Simulation summary

We ran r2SCAN+rVV10 on tetragonal RbAu₄In₄ (No. 87) and found that its total magnetic moment per formula unit is 0.00 μB.

When trigonal LiRhS₂ (No. 164) is calculated with r2SCANh, the total magnetic moment per formula unit is 0.00 μB.

When monoclinic PdTe₄ (No. 12) is calculated with rev-vdW-DF2, the total magnetic moment per formula unit is 0.00 μB.

We ran r²SCAN on NbReS2Se2 (P3m1) (remark: another spin order may be lower) and found that its total magnetic moment per formula unit is 0.51 μB.

We ran r²SCAN on MnPdZn2 (I4/mmm) and found that its total magnetic moment per formula unit is 0.00 μB.

When hexagonal Fe₃AlSi₂ (No. 191) is calculated with r²SCAN, the total magnetic moment per formula unit is 0.00 μB.

When YGeNbO6 (P21/c) is calculated with r²SCAN, the total magnetic moment per formula unit is 0.00 μB.

When rhombohedral Li₂BiTaO₆ (No. 148) is calculated with r2SCAN+rVV10, the total magnetic moment per formula unit is 0.00 μB.